{"formula": "Ta5Ge3", "sg": "I4/mcm", "case": "interstitial C", "xc": "r2SCAN meta-GGA", "Eb of one added C atom [eV]": -1.43, "ΔV_rel(C_i) [Å^3]": 6.7, "difference in total cell magnetic moment (with minus without one interstitial C atom) [Bohr magnetons]": 0.00}